Within PBEsol, trigonal Al3N2As in P3m1 is found to have a density of 3.762 g/cm³, a mean distance to the nearest neighbour of 1.987 Å, a lattice constant a of 3.273 Å, a lattice constant c of 8.750 Å and a mean distance from the Al site to its first shell of neighbours of 1.948 Å.
orthorhombic InBa2LiO4 in Fddd was studied in PBE, where its density equals 5.37 g/cm³ and its cohesive energy equals 4.41 eV/atom.
Within isotropic Eliashberg theory in PBEsol, orthorhombic Mg3B4 in Immm is found to have a superconducting temperature by isotropic Eliashberg theory of 0.0 K.
tetragonal AuAgBr4 in P-42c was studied in r2SCAN+rVV10, where its magnetic moment equals 0.00 μB/atom.